First-principles data

When a missing Au atom in Au2 O4 Sr1 (I4₁/a, tetragonal) (in equilibrium with the phases into which the crystal would decompose) is calculated with r2SCAN with HSE06 band edges, the defect formation energy at the valence band maximum (q = +3) is 3.85 eV, the defect formation energy at the valence band maximum (q = +1) is 3.37 eV, the defect formation energy at the valence band maximum (q = 0) is 4.27 eV, the defect formation energy at the valence band maximum (q = -1) is 5.99 eV, the defect formation energy at the valence band maximum (q = -2) is 8.14 eV and the defect formation energy at the valence band maximum (q = -3) is 10.74 eV. We ran r2SCAN with HSE06 band edges on Si on Ga's site in CuPt-ordered GaAlAs2 (R3m) (in the growth that favours it most) and found that its defect formation energy at the valence band maximum (q = +1) is -0.51 eV, its defect formation energy at the valence band maximum (q = 0) is 1.20 eV and its defect formation energy at the valence band maximum (q = -1) is 3.32 eV. When the H interstitial in Ga2 In1 Sb3 (Cc, monoclinic) (in the growth that favours it most) is calculated with r2SCAN+rVV10 with HSE06 band edges, the defect formation energy at the valence band maximum (q = +1) is 1.59 eV and the defect formation energy at the valence band maximum (q = -1) is 2.41 eV. We ran r2SCAN+rVV10 with HSE06 band edges on Nb on the Th site in K2 S2 Se1 Th1 (C2/m, monoclinic) (in the growth that favours it most) and found that its defect formation energy at the valence band maximum (q = +2) is -0.88 eV, its defect formation energy at the valence band maximum (q = +1) is -0.50 eV, its defect formation energy at the valence band maximum (q = 0) is 1.43 eV, its defect formation energy at the valence band maximum (q = -1) is 4.00 eV and its defect formation energy at the valence band maximum (q = -2) is 7.29 eV. When a missing Te atom in ordered Cd₀.₈Zn₀.₂Te (R3m, rhombohedral) (site 3a at 0 0 0.15, in the growth that favours it most) is calculated with r2SCAN+rVV10 with HSE06 band edges (remark: further charges may be stable), the defect formation energy at the valence band maximum (q = +2) is 0.26 eV, the defect formation energy at the valence band maximum (q = +1) is 1.65 eV, the defect formation energy at the valence band maximum (q = 0) is 1.90 eV, the defect formation energy at the valence band maximum (q = -1) is 3.46 eV and the defect formation energy at the valence band maximum (q = -2) is 5.05 eV. We ran r2SCAN with HSE06 band edges on Li on the Mg site in α-MgSO₄ (in the growth that favours it most) (remark: further charges may be stable) and found that its defect formation energy at the valence band maximum (q = +1) is 1.98 eV, its defect formation energy at the valence band maximum (q = 0) is 1.07 eV and its defect formation energy at the valence band maximum (q = -1) is 2.96 eV. When a missing S atom in ordered Cd₀.₈Zn₀.₂S (R3m, rhombohedral) (site 3a at 0 0 0.45, in the growth that favours it most) is calculated with r2SCAN with HSE06 band edges (remark: further charges may be stable), the defect formation energy at the valence band maximum (q = +2) is -1.46 eV and the defect formation energy at the valence band maximum (q = 0) is 1.67 eV. When Al on the Zn site in ordered Mg₀.₅Zn₀.₅Se (I4̄2d, tetragonal) (in the growth that favours it most) is calculated with r2SCAN+rVV10 with HSE06 band edges, the defect formation energy at the valence band maximum (q = +1) is -1.89 eV, the defect formation energy at the valence band maximum (q = 0) is 1.13 eV and the defect formation energy at the valence band maximum (q = -1) is 4.62 eV. We ran r2SCAN with HSE06 band edges on P on the S site in Ir1 S1 Si1 (P2₁/c, monoclinic) (in the growth that favours it most) and found that its defect formation energy at the valence band maximum (q = 0) is 1.98 eV and its defect formation energy at the valence band maximum (q = -1) is 2.19 eV. We ran r2SCAN with HSE06 band edges on Li on the Ca site in Ca2 Hf7 O16 (R3̄, rhombohedral) (in the growth that favours it most) (remark: further charges may be stable) and found that its defect formation energy at the valence band maximum (q = +2) is 0.25 eV, its defect formation energy at the valence band maximum (q = +1) is 1.09 eV and its defect formation energy at the valence band maximum (q = -1) is 3.24 eV. When Sr on In's site in brownmillerite Sr2In2O5 (Ima2) (site 4b at 0.25 0.56 0.03, in the growth that favours it most) is calculated with r2SCAN with HSE06 band edges (remark: further charges may be stable), the defect formation energy at the valence band maximum (q = +1) is 2.04 eV, the defect formation energy at the valence band maximum (q = 0) is 1.26 eV and the defect formation energy at the valence band maximum (q = -1) is 1.90 eV. When Se on the Br site in FeOCl-type TiNBr (in equilibrium with the phases into which the crystal would decompose) is calculated with r2SCAN+rVV10 with HSE06 band edges, the defect formation energy at the valence band maximum (q = +2) is 0.90 eV, the defect formation energy at the valence band maximum (q = +1) is 1.10 eV, the defect formation energy at the valence band maximum (q = 0) is 1.64 eV and the defect formation energy at the valence band maximum (q = -1) is 2.02 eV. We ran r2SCAN+rVV10 with HSE06 band edges on a missing W atom in 3R-WS₂ (R3m, rhombohedral) (in the growth that favours it most) (remark: further charges may be stable) and found that its defect formation energy at the valence band maximum (q = +1) is 4.34 eV, its defect formation energy at the valence band maximum (q = 0) is 4.00 eV, its defect formation energy at the valence band maximum (q = -1) is 4.31 eV, its defect formation energy at the valence band maximum (q = -2) is 5.12 eV, its defect formation energy at the valence band maximum (q = -3) is 6.45 eV and its defect formation energy at the valence band maximum (q = -4) is 8.22 eV. We ran r2SCAN with HSE06 band edges on F vacancy in BaSnF6 (R-3) (in the growth that favours it most) and found that its defect formation energy at the valence band maximum (q = +1) is -3.84 eV, its defect formation energy at the valence band maximum (q = 0) is 1.46 eV and its defect formation energy at the valence band maximum (q = -1) is 7.17 eV. We ran r2SCAN with HSE06 band edges on Ni on the Ag site in Ag3 N1 O3 Se1 (R3c, rhombohedral) (in equilibrium with the phases into which the crystal would decompose) and found that its defect formation energy at the valence band maximum (q = +1) is 0.55 eV, its defect formation energy at the valence band maximum (q = 0) is 1.92 eV and its defect formation energy at the valence band maximum (q = -1) is 4.27 eV. We ran r2SCAN+rVV10 with HSE06 band edges on Ga on the Sn site in Al1 Cu1 Se4 Sn1 (I4̄, tetragonal) (in the growth that favours it most) and found that its defect formation energy at the valence band maximum (q = 0) is 0.78 eV and its defect formation energy at the valence band maximum (q = -1) is 0.85 eV. We ran r2SCAN+rVV10 with HSE06 band edges on Li on the Zn site in Al2 Te4 Zn1 (I4̄, tetragonal) (in the growth that favours it most) and found that its defect formation energy at the valence band maximum (q = 0) is 1.03 eV and its defect formation energy at the valence band maximum (q = -1) is 1.12 eV. When Li on the Be site in Ag2 Be1 S4 Si1 (I4̄, tetragonal) (in the growth that favours it most) is calculated with r2SCAN with HSE06 band edges, the defect formation energy at the valence band maximum (q = 0) is 1.18 eV and the defect formation energy at the valence band maximum (q = -1) is 1.39 eV. When a missing Al atom in ordered In₀.₅Al₀.₅Sb (P4̄m2, tetragonal) (in the growth that favours it most) is calculated with r2SCAN+rVV10 with HSE06 band edges (remark: further charges may be stable), the defect formation energy at the valence band maximum (q = +3) is 2.34 eV, the defect formation energy at the valence band maximum (q = +2) is 2.52 eV, the defect formation energy at the valence band maximum (q = +1) is 1.92 eV, the defect formation energy at the valence band maximum (q = 0) is 2.44 eV, the defect formation energy at the valence band maximum (q = -1) is 2.81 eV and the defect formation energy at the valence band maximum (q = -2) is 3.22 eV. We ran r2SCAN with HSE06 band edges on the As interstitial in beta-Si₃N₄ (in the growth that favours it most) (remark: further charges may be stable) and found that its defect formation energy at the valence band maximum (q = -3) is 18.63 eV. When Si on the Al site in chalcopyrite In₀.₅Al₀.₅As (in the growth that favours it most) is calculated with r2SCAN+rVV10 with HSE06 band edges, the defect formation energy at the valence band maximum (q = +1) is -0.59 eV, the defect formation energy at the valence band maximum (q = 0) is 1.04 eV and the defect formation energy at the valence band maximum (q = -1) is 3.27 eV. We ran r2SCAN with HSE06 band edges on N on the As site in As1 Ru1 Ta1 (F4̄3m, cubic) (in the growth that favours it most) (remark: further charges may be stable) and found that its defect formation energy at the valence band maximum (q = +2) is 6.00 eV, its defect formation energy at the valence band maximum (q = +1) is 6.17 eV, its defect formation energy at the valence band maximum (q = 0) is 6.17 eV, its defect formation energy at the valence band maximum (q = -1) is 6.91 eV, its defect formation energy at the valence band maximum (q = -2) is 7.76 eV and its defect formation energy at the valence band maximum (q = -3) is 8.90 eV. When a missing S atom in Al1 Cu1 Ge1 S4 (I4̄, tetragonal) (in the growth that favours it most) is calculated with r2SCAN with HSE06 band edges, the defect formation energy at the valence band maximum (q = +2) is 0.61 eV, the defect formation energy at the valence band maximum (q = +1) is 1.74 eV and the defect formation energy at the valence band maximum (q = 0) is 1.86 eV. We ran r2SCAN with HSE06 band edges on a Ga-on-In antisite defect in ordered In₀.₂₅Ga₀.₇₅N (Cm, monoclinic) (in equilibrium with the phases into which the crystal would decompose) (remark: Its formation energy is below zero at every Fermi level, so either the crystal takes up this defect in bulk, or a competing phase that would limit it isn't listed) and found that its defect formation energy at the valence band maximum (q = 0) is -0.46 eV. When Cl on the O site in As1 F1 Hg2 O4 (C2/c, monoclinic) (site 8f at 0.14 0.3 0.36, in equilibrium with the phases into which the crystal would decompose) is calculated with r2SCAN with HSE06 band edges, the defect formation energy at the valence band maximum (q = 0) is 2.10 eV and the defect formation energy at the valence band maximum (q = -1) is 4.90 eV. We ran r2SCAN+rVV10 with HSE06 band edges on a Se-on-Si antisite defect in Se2 Si1 (I4̄2d, tetragonal) (in the growth that favours it most) and found that its defect formation energy at the valence band maximum (q = -4) is 12.41 eV. We ran r2SCAN with HSE06 band edges on Al on the Be site in Ag2 Be1 Se4 Si1 (I4̄, tetragonal) (in the growth that favours it most) and found that its defect formation energy at the valence band maximum (q = +1) is -0.65 eV, its defect formation energy at the valence band maximum (q = 0) is 1.76 eV and its defect formation energy at the valence band maximum (q = -1) is 4.24 eV. When the Li interstitial in Pt1 S1 (P4₂/m, tetragonal) (in the growth that favours it most) is calculated with r2SCAN with HSE06 band edges, the defect formation energy at the valence band maximum (q = +1) is 0.17 eV and the defect formation energy at the valence band maximum (q = 0) is 1.39 eV. When Zr on the Y site in N1 O1 S2 Y3 (C2/m, monoclinic) (site 4i at 0.39 0 0.06, in the growth that favours it most) is calculated with r2SCAN with HSE06 band edges (remark: further charges may be stable), the defect formation energy at the valence band maximum (q = +1) is -1.82 eV and the defect formation energy at the valence band maximum (q = 0) is 1.34 eV. When interstitial H in InAlP2 (I-42d) (in the growth that favours it most) is calculated with r2SCAN with HSE06 band edges, the defect formation energy at the valence band maximum (q = +1) is 0.70 eV and the defect formation energy at the valence band maximum (q = -1) is 3.51 eV. We ran r2SCAN with HSE06 band edges on Cl on the O site in Bi1 La1 O4 (C2/c, monoclinic) (site 8f at 0.16 0.29 0.66, in equilibrium with the phases into which the crystal would decompose) (remark: further charges may be stable) and found that its defect formation energy at the valence band maximum (q = +1) is 0.47 eV and its defect formation energy at the valence band maximum (q = -1) is 4.89 eV. We ran r2SCAN+rVV10 with HSE06 band edges on a missing In atom in As1 Cd1 In1 S1 (R3m, rhombohedral) (in the growth that favours it most) (remark: further charges may be stable) and found that its defect formation energy at the valence band maximum (q = +1) is 1.77 eV, its defect formation energy at the valence band maximum (q = -1) is 3.38 eV, its defect formation energy at the valence band maximum (q = -2) is 4.06 eV and its defect formation energy at the valence band maximum (q = -3) is 5.11 eV.